DFT results

compound, symmetry, functional, remark, result
ClInSb₂Se₄, #2, GGA-PBEsol, doubtful, cell volume V (8 atoms) 204.1 Å³
CrB-type BV, #63, DFT-LDA, -, conventional cell volume 69.35 Å³; number of formula units Z 4
C4F6, R-3m, r2SCAN+D3(BJ), doubtful, "volume of the conventional unit cell (hexagonal axes, Z = 3) 408.7 Å³"
RbNaCdF6, P312, WC, -, unit-cell volume 173.3 Å³; number of formula units Z 1
Ag₂LaY, #225, r²SCAN, -, volume of the unit cell 414.9 Å³; number of formula units Z 4
GeNi₂Ru, #225, MS2, -, cell volume 191.3 Å³; number of atoms in the cell 16
SiTiW, #62, PET-OMAD-S (machine-learned potential), -, unit cell volume (Z = 4) 179.6 Å³
Al₈Mn₄Th, #139, r²SCAN, -, volume of the unit cell 415.5 Å³; number of formula units Z 2
Bi₂ClNbO₅, #99, r2SCAN+rVV10, -, cell volume V 151.7 Å³; number of atoms in the cell 9
La₂O₂Se, #164, r2SCAN+rVV10, -, conventional cell volume 102.9 Å³; number of formula units Z 1; volume per atom 20.58 Å³
Al₃BO₆, #6, r²SCAN, -, unit-cell volume 321.9 Å³; number of formula units Z 3; volume per atom 10.73 Å³
Hg₄PbSe₂Te₃, #160, GAM, -, conventional cell volume (hexagonal axes) 1169 Å³; number of atoms in the cell 30